body-centered cubic elemental sodium; MS2; transverse speed of sound 1.54 km/s [expt.: transverse speed of sound 1620 m/s]